Computed values

At the r2SCAN meta-GGA level, FeCoSi (C2/m) (remark: the magnetic order is undecided) shows a magnetic moment of 0.00 μB/formula unit.

According to B3LYP, CaLa2MnO6 (R-3) (remark: other calculations of this phase find no net moment) has a total moment μ_tot of 3.0 μB per formula unit.

According to r2SCAN meta-GGA, NaAcS2 (R-3m) has a magnetic moment per formula unit of 0.00 μB.

At the r2SCAN+U+rVV10 level, Fe3H9S2O15 (P1) shows a magnetic moment of 0.00 μB per formula unit.

At the HSE06 hybrid DFT level, Na4CdP2 (R-3m) shows a magnetic moment of 0.00 μB/formula unit.

According to DFT (PBEsol), Ti4RhN2 (I4/mmm) has a magnetic moment per formula unit of 0.00 μB.

According to r2SCAN meta-GGA, Fe2NiBe3 (R-3m) has a magnetic moment of 5.00 μB/formula unit.

According to r2SCAN meta-GGA, Ti4VAu3 (P4/mmm) has a total magnetic moment per formula unit of 0.94 μB.

According to r2SCAN meta-GGA, Ti4NbC4 (I4/m) has a total magnetic moment per formula unit of 0.00 μB.

At the r2SCAN+D4 level, AuXeF3 (Cm) shows a magnetic moment of 0.00 μB per formula unit.

At the r2SCAN+rVV10 level, Nb3WS8 (Pm) (remark: the magnetic order is undecided) shows a net moment per formula unit of 0.52 μB.

At the HSE06+D3 level, TiW7S16 (P-6m2) shows a total magnetization per formula unit of 0.00 Bohr magnetons.

According to r2SCAN meta-GGA, alpha-niobium(IV) oxide has a total spin moment per formula unit of 0.00 μB.

According to r2SCAN+rVV10, Ti3C2Cl2 (P-3m1) has a total magnetic moment of 0.00 μB/formula unit.

At the HSE06 hybrid DFT level, KLiF2 (C2/c) shows a magnetic moment of 0.00 μB/formula unit.

According to DFT (PBE), Mg6CoNi2 (P2) (remark: another spin order may be lower) has a magnetic moment of 0.97 μB/formula unit.